At the DFT (r2SCAN) level, La2Pt3Sn in P63/mmc, No. 194 shows an electrons per atom (filled shells, Sn 5s) of 1.4, a band centre from the Fermi level (filled shells, Sn 5s) of -7.70 eV, an electrons per atom (filled shells, Sn 5p) of 2.8 and a band centre from the Fermi level (filled shells, Sn 5p) of -2.50 eV.
At the DFT (r2SCAN) level, CaCeCu2Ge2 in P-3m1, No. 164 shows an electrons per atom (filled shells, Ce 5d) of 2.4, a band centre from the Fermi level (filled shells, Ce 5d) of -2.64 eV, an electrons per atom (filled shells, Ce 4f) of 1.1, a band centre from the Fermi level (filled shells, Ce 4f) of -0.66 eV, an electrons per atom (filled shells, Cu 3d) of 9.7 and a band centre from the Fermi level (filled shells, Cu 3d) of -3.16 eV.